Within PET-OMat-S (machine-learned potential), trigonal AsGaInSb (P3m1) is found to have a unit cell volume (4 atoms) of 119.4 Å³ and a volume per atom of 29.85 Å³.
Within vdW-DF-C09, cubic CaF$_{6}$Si (Fm$\bar{3}$m) is found to have a cell volume (Z = 4) of 488.2 Å³.
chalcopyrite AlCuS$_{2}$ was studied in DFT (r2SCAN), where its cell volume V equals 293.1 Å³, its number of atoms in the cell equals 16 and its volume per atom equals 18.32 Å³.
Within DFT (r2SCAN), tetragonal O$_{6}$Pb$_{2}$SnZr (P4/mmm) is found to have a unit cell volume of 140.1 Å³, a number of atoms in the cell of 10 and a volume per atom of 14.01 Å³.
Within r2SCAN+D3(BJ), monoclinic GaInSe$_{2}$Te (Cm) is found to have a unit cell volume (10 atoms) of 274.2 Å³.
Within rVV10, Pb3GeSe4 (C2/m) is found to have a unit cell volume (Z = 4) of 992.6 Å³ and a volume per atom of 31.02 Å³.
tetragonal Ba$_{2}$CaSb$_{2}$Sr (P$\bar{4}$m2) was studied in r2SCAN-L, where its cell volume V equals 231.6 Å³ and its number of formula units Z equals 1.
W2MoNbS8 (P3m1) was studied in PBE+D3(BJ), where its unit-cell volume equals 211.4 Å³ and its number of atoms in the cell equals 12.
Within DFT (r2SCAN), CaPm2O4 (Pbam) is found to have a unit-cell volume (14 atoms) of 207.8 Å³ and a volume per atom of 14.84 Å³.
Within DFT (r2SCAN), orthorhombic BaCdGa$_{2}$Mg (F222) is found to have a volume of the unit cell of 1517 Å³ and a number of formula units Z of 12.
PdIn (Pm-3m) was studied in DFT (r2SCAN), where its cell volume equals 34.88 Å³, its number of formula units Z equals 1 and its volume per atom equals 17.44 Å³.
monoclinic Cd$_{4}$HgMg$_{3}$S$_{8}$ (Pm) was studied in MACE-MPA-0 (machine-learned potential), where its volume of the conventional unit cell equals 403.5 Å³ and its number of formula units Z equals 1.
Within PBE+D3, titanite-type CaO$_{5}$Si$_{2}$ (C2/c) is found to have a unit cell volume (Z = 4) of 324.2 Å³.
Within DFT-PBE, tetragonal CaO$_{2}$TeTi (P4/mmm) is found to have a cell volume V of 91.59 Å³, a number of atoms in the cell of 5 and a volume per atom of 18.32 Å³.
triclinic FeNb$_{5}$O$_{14}$ (P$\bar{1}$) was studied in DFT (r2SCAN), where its unit cell volume equals 1071 Å³ and its number of formula units Z equals 4.
Within DFT (r2SCAN), orthorhombic C$_{2}$FeY (Amm2) is found to have a unit-cell volume (8 atoms) of 99.60 Å³.